Computed values

| Formula | Symmetry | System | Method | Remark | Result |
|---|---|---|---|---|---|
| Ba2OsH6 | Fm-3m | holes | r2SCAN with spin–orbit coupling | - | highest power factor over relaxation time (300 K) 6.7 ×10¹⁰ W/(m K² s); highest power factor over relaxation time (600 K) 11 ×10¹⁰ W/(m K² s); highest power factor over relaxation time (900 K) 11 ×10¹⁰ W/(m K² s) |
| tetragonal Sr5Bi3F | I4/mcm | conduction-band electrons | r2SCAN with spin–orbit coupling | The undoped crystal's own electrons and holes change the coefficient by 10 μV/K or more up to 10¹⁸ per cm³ at 300 K, up to 10¹⁹ at 600 K and up to 10²⁰ at 900 K, and the second set's often at heavier doping and lower temperature too. Those values, of which some even have their sign reversed, hang on the gap, and on giving electrons and holes the same relaxation time. r2SCAN usually makes a gap too narrow. HSE06 gives these bands a gap of 0.01 eV | highest power factor over relaxation time (300 K) 7.4 ×10¹⁰ W/(m K² s); highest power factor over relaxation time (600 K) 18 ×10¹⁰ W/(m K² s); highest power factor over relaxation time (900 K) 25 ×10¹⁰ W/(m K² s) |
| GaAl4Sb5 | Imm2 | holes | HSE06 with spin–orbit coupling | - | highest power factor over relaxation time (300 K) 5.2 ×10¹⁰ W/(m K² s); highest power factor over relaxation time (600 K) 16 ×10¹⁰ W/(m K² s) |
| wurtzite-stannite Ag2ZnGeS4 | - | conduction-band electrons | HSE06 with spin–orbit coupling | - | highest power factor over relaxation time (with a coefficient of at least 100 microvolt per K, 900 K) 8.8 ×10¹⁰ W/(m K² s) |
| cubic Cs2NaInF6 | Fm-3m | conduction-band electrons | HSE06 with spin–orbit coupling | - | highest power factor over relaxation time (300 K) 3.0 ×10¹⁰ W/(m K² s); highest power factor over relaxation time (600 K) 8.3 ×10¹⁰ W/(m K² s); highest power factor over relaxation time (900 K) 15 ×10¹⁰ W/(m K² s) |
| SbSe2 | C2/m | holes | HSE06 with spin–orbit coupling | - | highest power factor over relaxation time (300 K) 36 ×10¹⁰ W/(m K² s); highest power factor over relaxation time (600 K) 64 ×10¹⁰ W/(m K² s); highest power factor over relaxation time (900 K) 84 ×10¹⁰ W/(m K² s) |
| cubic CdTe | - | p-type conduction | r2SCAN with spin–orbit coupling | The undoped crystal's own electrons and holes change the coefficient by 10 μV/K or more up to 10¹⁸ per cm³ at 900 K, and the second set's often at heavier doping and lower temperature too. Those values hang on the gap, and on giving electrons and holes the same relaxation time. r2SCAN usually makes a gap too narrow. HSE06 gives these bands a gap of 1.28 eV | highest power factor over relaxation time (300 K) 5.7 ×10¹⁰ W/(m K² s); highest power factor over relaxation time (600 K) 16 ×10¹⁰ W/(m K² s); highest power factor over relaxation time (900 K) 33 ×10¹⁰ W/(m K² s) |
| rhombohedral K2Sn(OH)6 | R-3 | p-type conduction | r2SCAN with spin–orbit coupling | The holes are so heavy that they may hop rather than move in bands, which the calculation assumes | highest power factor over relaxation time (300 K) 16 ×10¹⁰ W/(m K² s); highest power factor over relaxation time (600 K) 18 ×10¹⁰ W/(m K² s); highest power factor over relaxation time (900 K) 17 ×10¹⁰ W/(m K² s) |